When gamma-Ti3O5 (C2/c) (-3.6% uniaxial strain along [100], other dimensions held) is calculated with GFN1-xTB (tight binding), the density of electronic states g(E) within roughly 0.4 eV on either side of the Fermi level is 1.325 states/eV per atom, the strain energy is 8.572 meV atom⁻¹ and the uniaxial stress (tension positive) is -8.660 GPa.
We ran LDA on HfZr$_{3}$STe$_{7}$ (P3m1, no. 156) (at 6 GPa) and found that its density of electronic states g(E) within roughly 0.4 eV on either side of the Fermi level is 0.341 states/eV per atom.
We ran PBEsol on Pt7Cu (Fm-3m) and found that its density of electronic states g(E) within roughly 0.4 eV on either side of the Fermi level is 1.155 states/eV per atom.
We ran r2SCAN on Mo$_{10}$Si$_{5}$P (C2, no. 5) and found that its density of electronic states g(E) within roughly 0.4 eV on either side of the Fermi level is 0.677 states/eV per atom.
We ran HSE06 on V14WMo (Cmmm) and found that its density of electronic states g(E) within roughly 0.4 eV on either side of the Fermi level is 1.093 states/eV per atom.
When neutral oxygen at an interstitial site in Pd$_{5}$Ag (P4/mmm, no. 123) (54-atom cell) is calculated with GAM, the density of electronic states g(E) within roughly 0.4 eV on either side of the Fermi level is 1.442 states/eV per atom.
When NiCu$_{3}$Al$_{4}$ (Cmmm, no. 65) is calculated with r2SCAN, the density of electronic states g(E) within roughly 0.4 eV on either side of the Fermi level is 0.181 states/eV per atom.
When Sr2Pd3ZnAlGa3 (Cm) is calculated with BEEF-vdW, the density of electronic states g(E) within roughly 0.4 eV on either side of the Fermi level is 0.520 states/eV per atom.
When Cd substituting for Pd (site 3 of 3) in PtPd5GeSi2 (Amm2) (1 in 20) is calculated with optPBE-vdW, the density of electronic states g(E) within roughly 0.4 eV on either side of the Fermi level is 0.205 states/eV per atom.
We ran HSE06 on HfZr$_{2}$Co$_{9}$ (R$\bar{3}$m, no. 166) (+2% biaxial strain in the (0001) plane) and found that its density of electronic states g(E) within roughly 0.4 eV on either side of the Fermi level is 0.783 states/eV per atom.
We ran PBEsol on neutral oxygen at an interstitial site in Pt$_{9}$CuSn$_{2}$ (P4/mmm, no. 123) (24-atom cell) and found that its density of electronic states g(E) within roughly 0.4 eV on either side of the Fermi level is 0.700 states/eV per atom.
We ran MVS on SrNiCuAu (Pm, no. 6) (1 + 1 superlattice) (remark: doubtful: the average over energy may be far from the value at the Fermi level itself, and can even change the other way) and found that its density of electronic states g(E) within roughly 0.4 eV on either side of the Fermi level is 0.531 states/eV per atom.
When a neutral W vacancy (site 2 of 2) in TaW4N5 (P-6m2) (40-atom cell) is calculated with HSE06, the density of electronic states g(E) within roughly 0.4 eV on either side of the Fermi level is 0.312 states/eV per atom.
When Ir$_{5}$Ni (P4/mmm, no. 123) is calculated with HSE06, the density of electronic states g(E) within roughly 0.4 eV on either side of the Fermi level is 0.687 states/eV per atom.
When GeSi$_{6}$C$_{6}$Sn (Cm, no. 8) is calculated with r2SCAN, the density of electronic states g(E) within roughly 0.4 eV on either side of the Fermi level is 0.073 states/eV per atom.
We ran HISS on CaZn$_{2}$Ga$_{3}$ (P6/mmm, no. 191) and found that its density of electronic states g(E) within roughly 0.4 eV on either side of the Fermi level is 0.276 states/eV per atom.
We ran PBEsol on PdAg$_{2}$Au$_{2}$ (Pmmm, no. 47) (1 + 1 superlattice) and found that its density of electronic states g(E) within roughly 0.4 eV on either side of the Fermi level is 0.319 states/eV per atom.
When a molybdenum-on-titanium substitution (site 1 of 7) in Ti$_{7}$WC$_{6}$N$_{2}$ (Pm, no. 6) (1 in 14) is calculated with r2SCAN+rVV10, the density of electronic states g(E) within roughly 0.4 eV on either side of the Fermi level is 0.323 states/eV per atom.
When a lithium-on-bismuth substitution in anti-ThCr2Si2-type La$_{2}$BiO$_{2}$ (1 in 5) is calculated with vdW-DF3-opt1, the density of electronic states g(E) within roughly 0.4 eV on either side of the Fermi level is 0.184 states/eV per atom.
When Ti$_{8}$CoZn$_{3}$ (P4/mmm, no. 123) (+1.5% shear strain between [110] and [001]) is calculated with PBEsol, the density of electronic states g(E) within roughly 0.4 eV on either side of the Fermi level is 0.897 states/eV per atom, the spin polarization near E$_{F}$ is -0.48 %, the largest atomic spin magnetic moment is 0.374 μB, the strain energy is 1.017 meV atom⁻¹ and the shear stress is 1.476 GPa.
When an aluminum-on-gallium substitution (site 2 of 2) in VGa$_{3}$ (I4/mmm, no. 139) (1 in 27) is calculated with r2SCAN+rVV10, the density of electronic states g(E) within roughly 0.4 eV on either side of the Fermi level is 0.231 states/eV per atom.
We ran HSEsol on Ta2Mn3Au (P63/mmc) and found that its density of electronic states g(E) within roughly 0.4 eV on either side of the Fermi level is 0.528 states/eV per atom.
We ran mBEEF on neutral antisite titanium on the zirconium sublattice in ZrTiSe$_{4}$ (C2/m, no. 12) (36-atom cell) and found that its density of electronic states g(E) within roughly 0.4 eV on either side of the Fermi level is 0.160 states/eV per atom.
We ran PBEsol on Co$_{6}$Ga$_{5}$Al (Cmmm, no. 65) and found that its density of electronic states g(E) within roughly 0.4 eV on either side of the Fermi level is 0.592 states/eV per atom.
We ran HISS on Nb$_{4}$S$_{3}$Se$_{5}$ (P3m1, no. 156) (+2.4% uniaxial strain along [1-100]) and found that its density of electronic states g(E) within roughly 0.4 eV on either side of the Fermi level is 0.607 states/eV per atom.
When Au$_{4}$In$_{3}$Sn$_{3}$Sb$_{2}$ (R3m, no. 160) is calculated with HSE03, the density of electronic states g(E) within roughly 0.4 eV on either side of the Fermi level is 0.389 states/eV per atom.
We ran r2SCAN+SOC on Sc$_{6}$GeTe$_{4}$S (C2/m, no. 12) and found that its density of electronic states g(E) within roughly 0.4 eV on either side of the Fermi level is 0.545 states/eV per atom.
We ran r2SCAN on Fe$_{9}$Zn$_{2}$Cd (Cmmm, no. 65) and found that its density of electronic states g(E) within roughly 0.4 eV on either side of the Fermi level is 0.926 states/eV per atom, its spin polarization near E$_{F}$ is -71.67 % and its largest atomic spin magnetic moment is 2.712 μB.
When neutral antisite molybdenum on the zirconium sublattice in Ti$_{2}$ZrMoC$_{4}$ (R3m, no. 160) (32-atom cell) is calculated with HSE06, the density of electronic states g(E) within roughly 0.4 eV on either side of the Fermi level is 0.222 states/eV per atom.
We ran HSEsol on Pd5Ag2 (C2/c) and found that its density of electronic states g(E) within roughly 0.4 eV on either side of the Fermi level is 0.818 states/eV per atom.
We ran r2SCAN+D3(BJ)-ATM on Mg4La4BiAs3O2 (Amm2) and found that its density of electronic states g(E) within roughly 0.4 eV on either side of the Fermi level is 0.441 states/eV per atom.
When Ni3Cu6Sn2Bi (P3m1) is calculated with r2SCAN, the density of electronic states g(E) within roughly 0.4 eV on either side of the Fermi level is 0.386 states/eV per atom.